Formula  Symmetry  Theory  Result
Pr2Sm2O4Se3  Amm2  DFT-HSE06  volume of the conventional unit cell (Z = 2) 436.5 Å³; volume per atom 19.84 Å³
Pb$_{2}$HfTiO$_{6}$  #123  DFT-PBE  volume of the conventional unit cell 135.5 Å³; number of atoms in the cell 10
spinel ZnCr$_{2}$Se$_{4}$  -  DFT-PBEsol  volume of the conventional unit cell (Z = 8) 1122 Å³
Cu2AuAl  I-4m2  DFT-r2SCAN  volume of the conventional unit cell 108.9 Å³; number of atoms in the cell 8
Th2N2Se  P63/mmc  DFT-HSE06  volume of the conventional unit cell 202.1 Å³; number of atoms in the cell 10
CaPtGeSi$_{2}$  #107  mBEEF  volume of the conventional unit cell (10 atoms) 181.3 Å³; volume per atom 18.13 Å³
VCo2NiSi2  Pmn21  SevenNet-l3i5 (machine-learned potential)  volume of the conventional unit cell 140.0 Å³; number of atoms in the cell 12; volume per atom 11.67 Å³
chalcopyrite LiInS$_{2}$  -  DFT-PBEsol  volume of the conventional unit cell (16 atoms) 363.4 Å³; volume per atom 22.71 Å³
rock-salt SnTe  #225  MS-B86bl  volume of the conventional unit cell 255.5 Å³; number of atoms in the cell 8
Ni$_{2}$Pt$_{3}$  #2  DFT-r2SCAN  volume of the conventional unit cell 137.0 Å³; number of formula units Z 2
Cs$_{2}$AgFe$_{3}$F$_{12}$  #12  PBE+U  volume of the conventional unit cell 629.3 Å³; number of atoms in the cell 36
orthorhombic Bi$_{2}$Se$_{3}$  #62  PET-OMAD-S+D3(BJ) (machine-learned potential)  volume of the conventional unit cell (Z = 4) 516.0 Å³
ZrCuGe$_{2}$  #129  DFT-r2SCAN  volume of the conventional unit cell (Z = 2) 132.0 Å³
Zr2NTe  P63/mmc  r2SCAN+SOC  volume of the conventional unit cell (Z = 2) 141.9 Å³
CSi$_{3}$Ge$_{4}$  #156  GFN1-xTB (tight binding)  volume of the conventional unit cell (Z = 1) 164.7 Å³; volume per atom 20.59 Å³
Ir$_{4}$NiAu  #123  GAM  volume of the conventional unit cell 86.74 Å³; number of formula units Z 1
BaSrLaTaO$_{6}$  #8  mBEEF  volume of the conventional unit cell (Z = 2) 313.9 Å³
MgBe3Se4  P-43m  r2SCAN+rVV10  volume of the conventional unit cell 153.6 Å³; number of atoms in the cell 8
Cu$_{3}$Si  #194  DFT-PBEsol  volume of the conventional unit cell 92.71 Å³; number of atoms in the cell 8; volume per atom 11.59 Å³
TiMn$_{3}$P$_{2}$  #11  DFT-r2SCAN  volume of the conventional unit cell (12 atoms) 153.4 Å³
NbTi$_{3}$Sb$_{2}$P$_{2}$  #156  PET-OMat-S (machine-learned potential)  volume of the conventional unit cell 147.0 Å³; number of formula units Z 1
BInP$_{2}$  #115  PET-MAD-S 1.6 (machine-learned potential)  volume of the conventional unit cell (Z = 1) 71.24 Å³
Ga$_{3}$AlPAs$_{3}$  #8  GFN1-xTB (tight binding)  volume of the conventional unit cell (16 atoms) 367.8 Å³; volume per atom 22.99 Å³
Ge$_{11}$SiN$_{16}$  #6  r2SCANh  volume of the conventional unit cell 337.4 Å³; number of atoms in the cell 28